Simulation summary

r2SCAN predicts that Mg5RhAu4 in P4/mmm has a width of hyperbolic range of 0.00 eV and a mean interband ε2 from 800 to 2500 nm of 52.

r2SCAN gives M'-dysprosium orthotantalate a mean Bader basin volume (Dy) of 12.8 Å³, a mean Bader basin volume (Ta) of 9.4 Å³ and a mean Bader basin volume (O) of 12.8 Å³.

r2SCAN predicts that LaAu2Ga3 in P6/mmm has a mean Bader charge (La) of 1.58 e, a mean Bader charge (Au) of -0.92 e and a mean Bader charge (Ga) of 0.09 e.

SG4 gives ordered Cd0.2Zn0.8Te in P3m1 (+2% biaxial strain in the (0001) plane) a computed smallest direct gap of 0.829 eV.

r2SCAN + SOC predicts that mobile holes (h⁺) in Ag9BS6 in P1 (remark: The undoped crystal's own electrons and holes change the coefficient by 10 μV/K or more up to 10¹⁸ per cm³ at 600 K and up to 10¹⁹ at 900 K, and the second set's often at heavier doping and lower temperature too. Those values, of which some even have their sign reversed, hang on the gap, and on giving electrons and holes the same relaxation time. r2SCAN usually makes a gap too narrow. HSE06 gives these bands a gap of 1.17 eV) has a highest power factor over relaxation time (300 K) of 11 ×10¹⁰ W/(m K² s), a highest power factor over relaxation time (600 K) of 22 ×10¹⁰ W/(m K² s) and a highest power factor over relaxation time (900 K) of 28 ×10¹⁰ W/(m K² s).

Meep, on r2SCAN predicts that Ruddlesden–Popper Sr4V3O10 has a wire-grid extinction ratio at 365 nm of 9.8 dB and a wire-grid transmittance at 365 nm of 76 %.

HSE06 predicts that the F–P complex (F_C–P_C) in 4H-carborundum (remark: F_C–P_C(+4) may not be converged) has a binding energy (positive if they attract) (F_C(+3) + P_C(+1) → F_C–P_C(+4)) of -1.16 eV.

r2SCAN gives Ba2MgAg6Zn in C2/m an interband ε2 (3 eV) of 3.5 and an interband ε2 (5 eV) of 4.1.

r2SCAN gives Ba7SiO4(BO3)3Br in P63mc an electrons per atom (filled shells, Ba 5p) of 5.9, a band centre from the valence band top (filled shells, Ba 5p) of -10.99 eV, an electrons per atom (filled shells, Si 3p) of 0.9, a band centre from the valence band top (filled shells, Si 3p) of -3.90 eV, an electrons per atom (filled shells, B 2p) of 1.1 and a band centre from the valence band top (filled shells, B 2p) of -3.74 eV.

r2SCAN gives K2Ga2Sb2O7 in P-3m1 a bulk modulus of 49 GPa.

r2SCAN+rVV10 gives GaGeBi2 in P-3m1 a volume of 32.0 Å³ per atom.

MS2 gives stannic fluoride (SnF4) in I4/mmm a lattice constant a of 4.118 Å and a lattice constant c of 8.060 Å. Experimentally, it has a = 4.05, c = 7.93 Å (tetragonal).

r2SCAN gives the (10-10) facet of K6MgO4 in P63mc (top layer K, then 2 K, from the bulk band edges) (remark: The ionisation energy lies outside the usual range, so it may be wrong) a surface ionization energy of 1.67 eV.

r2SCAN predicts that the (110) facet of half-Heusler MgNiSb has an adsorption energy of H by r2SCAN of -0.61 eV.

r2SCAN gives SrCo2Ga2 in Fddd a field gradient Vzz (Sr) of -4.65 ×10²¹ V/m², a field gradient's asymmetry (Sr) of 0.85, a quadrupole coupling size (Sr) of 34.3 MHz, a highest NQR line (Sr) of 5.36 MHz, a field gradient Vzz (Co) of -5.19 ×10²¹ V/m² and a field gradient's asymmetry (Co) of 0.42.

r2SCAN gives Sr2Cu2HfS5 in C2/m a computed least direct gap with spin-orbit coupling of 0.67 eV.

HSE06 predicts that TeO2F2 in P4/mmm has a computed band gap of 2.14 eV.

PET-MAD-S 1.6 (machine-learned potential) gives Mg3Y3Hg3TlIn2 in Imm2 a transverse speed of sound in a polycrystal of 1.327 km/s and an elastic Debye temperature of 155.5 K.

r2SCAN predicts that langasite-type strontium niobium gallium silicate has a rms displacement at 298 K (Sr, c) of 0.084 Å, a rms displacement at 298 K (Sr, perpendicular to c) of 0.088 Å, a rms displacement at 298 K (Ga, c) of 0.070 Å, a rms displacement at 298 K (Ga, perpendicular to c) of 0.076 Å, a rms displacement at 298 K (Nb, c) of 0.064 Å and a rms displacement at 298 K (Nb, perpendicular to c) of 0.074 Å.

r2SCAN gives YPd3Zn9 in C2/m a unscreened plasma energy of free electrons of 4.51 eV, a least unscreened plasma energy over polarisations of 4.02 eV, a lowest plasmon of 12.52 eV, a plasmonic quality −ε1/ε2 at 633 nm of 1.2, a sunlight absorbed by an opaque piece of 27 % and a daylight through a 10 nm film of 35 %.

r2SCAN with HSE06 band edges gives the crystalline NbTc/ZrO2 interface, with 4.5 interfacial O atoms per nm² (remark: a learned potential made the glass; doubtful) a hole barrier of 3.76 eV.

r2SCAN+rVV10 shifted to the HSE06 gap gives K4HgAs2 in R-3m a refractive index at long wavelengths of 2.35, an electronic permittivity of 5.54, a refractive index at 589 nm of 2.95, a birefringence at long wavelengths of 0.755, a birefringence at 589 nm of 1.384 and an onset of direct absorption at 1 per μm of 2.08 eV.

PET-OMat-S (machine-learned potential) gives SrCaTi2N4 in P4mm a lowest optical phonon at the zone centre (negative if imaginary) of 105.9 cm⁻¹.

r2SCAN+rVV10 gives C8H16CuN8Pt in P-1 a computed band gap of 1.78 eV.

r2SCAN predicts that La12Ni6Bi in Im-3 has a formation energy of -0.33 eV per atom.

r2SCAN gives SrAlO2F in Pna21 a density of 4.01 g/cm³ and a cohesive energy of 5.87 eV/atom.

r2SCAN+rVV10 gives Al2AmTe4 in P4/nbm a mean Bader charge (Al) of 1.99 e, a mean Bader charge (Am) of 1.36 e and a mean Bader charge (Te) of -1.33 e.

r2SCAN predicts that HfZrNi2Cu2Al2 in P-3m1 (2 + 2 superlattice) has a density of states within about 0.4 eV of the Fermi level of 0.455 states/eV per atom.

r2SCAN gives Na hopping between interstitial positions in anatase titanium(IV) oxide in I41/amd (q=+1) a migration barrier (in all three dimensions) of 0.51 eV.

the bands' velocities (r2SCAN, with PBEsol's spin-orbit correction) predicts that Ca2Th3BAs3 in P63/mcm (spin-orbit: if heavy) has a plasma energy in r2SCAN, with any correction for spin-orbit coupling of 1.88 eV.

r2SCAN predicts that La3Rh3Ga2 in Cmcm has a plasma frequency of 2.57 eV, a rms Fermi velocity of 3.50 ×10⁵ m/s, a resistivity times mean free path of 28.1 ×10⁻¹⁶ Ω m², a lowest plasma frequency of 1.65 eV, a highest plasma frequency of 3.58 eV and a resistivity times mean free path along best axis of 15.4 ×10⁻¹⁶ Ω m².

HISS predicts that AgCu2AlO4 in I-42m has a computed band gap of 3.25 eV.